Calculated properties

Co6Fe3S8 (R-3m) / PBE / net magnetic moment 0.00 μB per formula unit
YCrSbO6 (P-31c) / r2SCAN+U / net magnetic moment per formula unit 2.00 μB
AuHf30SbC15TeBr28 (Cm) / r2SCAN (remark: the magnetic order is undecided) / magnetic moment per formula unit 1.97 μB
SrCd2Cl6 (P-31m) / r2SCAN+rVV10 / magnetic moment 0.00 μB/formula unit